Calculated properties

compound	symmetry	method	result
ZrTi₂AlIn₂ intermetallic	I4/mmm	PET-OMat-S (machine-learned potential)	unit cell volume (Z = 4) 462.8 Å³
beta-tin Si	-	PET-OMAD-S (machine-learned potential)	unit cell volume 60.18 Å³; number of atoms in the cell 4; volume per atom 15.04 Å³